{"formula": "Co₂PdPt₅", "sg": "No. 139", "xc": "PBEsol+DMFT", "Sommerfeld parameter γ [mJ/(mol K²)]": 189.92}